Computed values

triclinic CoPtSc₃ (#2) was studied in r²SCAN, where its density of states at the Fermi energy including spin-orbit interaction equals 0.64 per eV per atom and its binding energy per atom relative to free atoms (SOC included) equals 4.99 eV atom⁻¹.
Within r²SCAN, monoclinic Nb₂TaW (#10) is found to have a density of states at the Fermi energy including spin-orbit interaction of 1.04 per eV per atom and a binding energy per atom relative to free atoms (SOC included) of 6.97 eV atom⁻¹.
monoclinic Au₃NiSn₆ (#14) was studied in r²SCAN, where its density of states at the Fermi energy including spin-orbit interaction equals 0.39 per eV per atom.
Within r²SCAN, Sr2Pt7Al12 (P-6) is found to have a density of states at the Fermi energy including spin-orbit interaction of 0.34 per eV per atom.
Within r²SCAN, tetragonal InPt₂Ti₂ (#127) is found to have a density of states at the Fermi energy including spin-orbit interaction of 0.66 per eV per atom.
Within r²SCAN, tetragonal AsMn₂Pt₉ (#123) is found to have a density of states at the Fermi energy including spin-orbit interaction of 0.67 per eV per atom.
Within r²SCAN, tetragonal Ni₄Pt₅Zn (#123) is found to have a density of states at the Fermi energy including spin-orbit interaction of 0.85 per eV per atom and a binding energy per atom relative to free atoms (SOC included) of 4.75 eV atom⁻¹.
Within r²SCAN, tetragonal MgSn₉Y₂ (#123) is found to have a density of states at the Fermi energy including spin-orbit interaction of 0.45 per eV per atom.